Calculated properties

Calculations on La2MnIr3As4 (lanthanum manganese iridium arsenide) [P-4m2, No. 115] with DFT-r2SCAN yield a magnetic moment of 0.39 μB per atom.
With r2SCAN+rVV10, we obtain for Cs4GeSe4 [P42/nmc, No. 137] an electron effective mass of 0.98 electron masses.
With DFT-r2SCAN, we obtain for LaPdIn2Si [I4mm] (+5.4% shear strain between [001] and [100]) a mean distance to the nearest neighbour of 2.650 Å, a shortest distance from Si to its first shell of neighbours of 2.322 Å and a longest distance from Si to its first shell of neighbours of 2.322 Å.
Calculations on the Al 2p XPS peak of Mo-Al compound MoAl3 [C2/m, No. 12] (reference: aluminium, in space group 225) with DFT-r2SCAN yield a binding energy from the Fermi level of 72.53 eV, a binding energy shift of -0.17 eV, an initial state part of the shift of -0.75 eV and a screening part of the shift of 0.59 eV.
Calculations on PuRh2Si2 (plutonium rhodium silicide) [I4/mmm, No. 139] with DFT-r2SCAN yield an absorption of a small sphere in water (400 to 700 nm) of 17 μm²/μm³ and an absorption of a small sphere in water (700 to 1350 nm) of 4.0 μm²/μm³.
With DFT-r2SCAN, we obtain for Hf2V3Ga [R-3m] a sizes of spin moments (with spin-orbit coupling, V) of 1.24 μB and a net spin moment (with spin-orbit coupling) of 1.34 μB per formula unit.
With DFT-r2SCAN, we obtain for the Ca-Zn compound CaZn [Cmcm, No. 63] a resistivity rise at 300 K of 0.35 % per K, a resistivity at 77 K of 3.5 μΩ cm, a resistivity of 8nm wire along best of three axes at 300 K of 17 μΩ cm, a current weighted mean free path at 300 K of 7.1 nm, a Drude lifetime at 300 K of 10 fs and an electronic thermal conductivity by Wiedemann Franz at 300 K of 41 W/(m K).
Calculations on hexagonal Ti(0001)/trigonal CaI2(0001), lattice match 2 with r2SCAN+rVV10 yield a shortest distance across of 2.80 Å and an interface dipole of 1.17 eV.
With r2SCAN+rVV10, we obtain for Sr3CaSb2 [Ibam] a site moments (Ca) of 0.26 μB and a site moments (Sb) of 0.03 μB.
Calculations on Sc2Se [P63/mmc] with DFT-r2SCAN yield a volume of 22.6 Å³ per atom.
Calculations on NiPtNbO6 (nickel platinum niobium oxide) [P42nm, No. 102] with r2SCAN+U yield a plasma frequency of 0.93 eV, a rms Fermi velocity of 1.16 ×10⁵ m/s, a resistivity times mean free path of 70.7 ×10⁻¹⁶ Ω m², a lowest plasma frequency of 0.87 eV, a highest plasma frequency of 1.04 eV and a resistivity times mean free path along best axis of 54.6 ×10⁻¹⁶ Ω m².
Calculations on LuYTe3 (lutetium yttrium telluride) [C2, No. 5] with r2SCAN+rVV10 yield a volume of 33.6 Å³ per atom.